Compound  Symmetry  System  Functional  Remark  Result
indium(I) iodide  Cmcm, no. 63  conduction-band electrons  HSE06 + SOC  -  peak thermoelectric power factor per relaxation time at 300 K 9.7 ×10¹⁰ W/(m K² s); peak thermoelectric power factor per relaxation time at 600 K 36 ×10¹⁰ W/(m K² s); peak thermoelectric power factor per relaxation time at 900 K 68 ×10¹⁰ W/(m K² s)
Ba₂TeS  R3̄m, no. 166  -  r2SCAN + SOC  -  spin splitting of the valence band 0.00 meV; α (VB spin splitting) 0.00 eV Å; energy separation of the spin-split conduction bands 0.00 meV; coefficient α of the linear-in-k spin splitting in the conduction band 0.00 eV Å
Ca₇FePt₂₄O₄₈  Cmmm, no. 65  -  r2SCAN  the magnetic order is undecided  largest atomic magnetic moment 3.48 μ_B; magnetic polarization J 0.05 T; ferromagnetic stabilization energy relative to the lowest competing magnetic order 0.0 meV per magnetic atom
CsLiI₂  Cmc2₁, no. 36  -  r2SCAN+rVV10  -  hull distance 4 meV per atom; cohesive energy 2.91 eV per atom; ρ_calc 4.14 g/cm^3; heat of formation with spin-orbit effects included -1.566 eV per atom